Simulation summary

Q: What does r²SCAN+rVV10 give for RbNpAu2Sb2 (P-3m1, #164)?
A: The theoretical band gap with spin-orbit coupling is 0.00 eV.

Task: estimate the PBEsol result for LaPd4Sn6 (I-42m, #121).
Answer: volume 22.1 Å³ per atom